Calculated properties

Within DFT-r2SCAN, CuGe₂P₃ in Cc is found to have a specific isochoric heat capacity cv at T = 298 K of 0.433 J/(g K).

MgCr₂O₆ in Amm2 was studied in r2SCAN+U, where its specific isochoric heat capacity cv at T = 298 K equals 0.693 J/(g K).